r2SCAN+rVV10 run on tetragonal KBe2Sb2 (space group I4/mmm) finished: volume of the conventional unit cell (Z = 2) = 234.3 Å³
DFT-PBEsol run on cubic In (space group P4132) finished: volume of the conventional unit cell = 522.3 Å³, number of atoms in the cell = 20